Simulation summary

crystal & symmetry & case & functional & remark & result \\
\hline
Ti3ZrCa4Si4O20 & P-1, No. 2 & (01-1)-oriented surface, top layer O, then O and Ca2Si2O2, from the bulk band edges & HSE06 & - & surface ionization potential (IP) 8.79 eV \\
Zn2Sn2As3P & C2 & - & r2SCAN+rVV10 & - & F_vib(50 K) 32 meV atom⁻¹; F_vib(100 K) 27 meV atom⁻¹; F_vib(200 K) 8 meV atom⁻¹; F_vib(298 K) -23 meV atom⁻¹; F_vib(600 K) -159 meV atom⁻¹; F_vib(1000 K) -398 meV atom⁻¹ \\
Li-Ti-Pt-Ga compound LiTiPtGa & P-43m, No. 215 & - & TM & - & reflectance R at λ = 589 nm 50.69 %; index of refraction at 589 nm 4.004; optical extinction coefficient at a wavelength of 589 nm 2.728; index of refraction at 193 nm 1.345; optical extinction coefficient at a wavelength of 193 nm 2.297 \\
melt-quenched amorphous In2O3-doped ZnO (18.3 mol% In2O3) & - & - & r2SCAN+rVV10 & a learned potential made the glass; this method failed its lab check; its conductivities tend to be low & κ_AF at 300 K 0.804 W/(m·K); D_th at 300 K 0.301 mm²/s \\